DFT results

## hexagonal GeS2 (germanium disulfide) in P63mc, no. 186, keeping the TiS2 lattice
r²SCAN+D3(BJ) results
remark: without LO-TO splitting
highest zone-center phonon frequency: 417 cm-1

## orthorhombic MgLa2O4 in Cmce, no. 64
HSE06 results
calculated smallest direct gap: 4.885 eV

## monoclinic TaS3 (tantalum trisulfide) in P21/m, no. 11
r²SCAN+rVV10 results
nearest neighbours (S–S): 2.42 Å
nearest neighbours (Ta–S): 2.49 Å

## orthorhombic Y2Ag3Au2 in Cmmm, no. 65
r2SCAN results
reflectance (450 nm): 52 %
reflectance (550 nm): 58 %
reflectance (633 nm): 58 %
reflectance (650 nm): 58 %